Sc2InAl3N6 (Cm) | PET-OMat-S (machine-learned potential) | unit-cell volume: 248.2 Å³ | number of atoms in the cell: 24